DFT results

Task: estimate the DFT (r2SCAN) result for Cu2MgSiSe4 [Pmn21].
Answer: temperature coefficient of the valence band edge at room temperature (fixed lattice) 0.02 meV/K, shift of the valence band top due to zero-point vibrations in a fixed cell 23 meV and VB edge energy shift ΔE_v at room temperature excluding lattice expansion 22 meV

Task: estimate the DFT (r2SCAN) result for ordered GaSb0.25As0.75 [P-43m, #215].
Answer: temperature coefficient of the valence band edge at room temperature (fixed lattice) 0.12 meV/K, shift of the valence band top due to zero-point vibrations in a fixed cell 17 meV and VB edge energy shift ΔE_v at room temperature excluding lattice expansion 44 meV